[r2SCAN+rVV10, calibrated] EuSn2Cl6 (P-62m): isomer shift of ¹¹⁹Sn = 4.33 mm/s
[r2SCAN, calibrated] Cs2SnH2Br4 (C2/m, No. 12), element: Sn: isomer shift of ¹¹⁹Sn = 1.49 mm/s